Calculated properties

Crystal & Space group & System & Functional & Remark & Result \\
\hline
BiIn3S6 & P21/m & neutral In vacancy, site 2e at 0.88 0.25 0.03, In-rich & r2SCAN+rVV10 & - & formation energy 4.0 eV \\
Rb2CaUSe4 & P2/m & - & r2SCAN+rVV10 & - & other spins edge below the valence band top 1.17 eV; other spins edge above the conduction band bottom 0.94 eV \\
BaSrGe & #62 & - & r²SCAN & - & density 4.52 g/cm³; energy above competing phases -15 meV/atom; cohesive energy 3.23 eV/atom \\
CaAu$_3$AlSn & #15 & - & r²SCAN & - & interband ε2 (3 eV) 8.9; interband ε2 (5 eV) 4.5 \\
Zr$_3$Rh$_2$Pd & #123 & - & r²SCAN & - & bulk modulus 164 GPa \\
(In$_2$O$_3$)$_{0.282}$(ZnO)$_{0.474}$(SiO$_2$)$_{0.244}$ glass & - & - & r2SCAN with HSE06's shift & a learned potential made the glass & refractive index at 633 nm 1.946 \\
LuRhAu$_2$ & #123 & in the ScRhAu$_2$ lattice & HSE & - & lowest optical phonon at the zone centre (negative if imaginary) 109.3 cm⁻¹ \\
Ti$_2$IBrCl$_2$ & #31 & - & r2SCAN+U+rVV10 & - & Curie Weiss temperature -127 K \\